Computed values

C4Cl3CoGeO4 (space group R3) (external pressure of 1.5 GPa) was studied in DD-RSH-CAM, where its theoretical direct band gap equals 7.077 eV. Hg4SSe3 (space group P3221) was studied in r2SCAN+rVV10, where its crystallographic density Dx equals 8.70 g/cm^3, its formation energy with respect to competing phases equals 5 meV/atom and its cohesive energy of the solid equals 2.01 eV per atom.